Simulation summary

orthorhombic Cr2MnSbO8 [Imm2, No. 44] was studied in r2SCAN+U, where its net magnetic moment μ equals 0.00 μ_B/atom.

Within r2SCAN, hexagonal Ga2Ni3La [P6/mmm, No. 191] is found to have a net magnetic moment μ of 0.00 μ_B/atom.

Within r2SCAN+rVV10, tetragonal HgSrBr4 [I4_1/a, No. 88] is found to have a net magnetic moment μ of 0.00 μ_B/atom.

Within r2SCAN, tetragonal Mg4RbSb3 [P4/mmm, No. 123] is found to have a net magnetic moment μ of 0.00 μ_B/atom.

Within r2SCAN, triclinic Al2BaTeI6 [P1, No. 1] is found to have a net magnetic moment μ of 0.00 μ_B/atom.

Within r2SCAN+rVV10, LuSeCl [Pmmn] is found to have a net magnetic moment μ of 0.00 μ_B/atom.

orthorhombic Ti3B4 [Immm, No. 71] was studied in r2SCAN, where its net magnetic moment μ equals 0.00 μ_B/atom.

hexagonal TlPt2Ac [P6_3/mmc, No. 194] was studied in r2SCAN, where its net magnetic moment μ equals 0.00 μ_B/atom.

trigonal Ca2BaSb2 [P-3m1, No. 164] was studied in r2SCAN, where its net magnetic moment μ equals 0.00 μ_B/atom.

Within r2SCAN+U, hexagonal manganese monochloride [P6_3/mmc, No. 194] is found to have a net magnetic moment μ of 0.00 μ_B/atom.

rhombohedral Cr9Co2S16 [R3m, No. 160] was studied in r2SCAN, where its net magnetic moment μ equals 0.74 μ_B/atom.

trigonal PtHg3Se2F6 [P-3m1, No. 164] was studied in r2SCAN+D4, where its net magnetic moment μ equals 0.00 μ_B/atom.

Within r2SCAN, GeSb [Fm-3m] is found to have a net magnetic moment μ of 0.00 μ_B/atom.

Within HSE06, tetragonal MgKSb [P4/nmm, No. 129] is found to have a net magnetic moment μ of 0.00 μ_B/atom.

LuPtGe [P-62m] was studied in r2SCAN, where its net magnetic moment μ equals 0.00 μ_B/atom.

hexagonal SnAlSr [P6_3mc, No. 186] was studied in r2SCAN, where its net magnetic moment μ equals 0.00 μ_B/atom.